Computed values

Compound; Space group; Theory; Superconducting temperature by isotropic Eliashberg theory in r2SCAN [K]
HfPa5; C2/m; isotropic Eliashberg theory in r2SCAN; 1.3
Mo3VTi4C8; R-3m; isotropic Eliashberg theory in r2SCAN; 10.9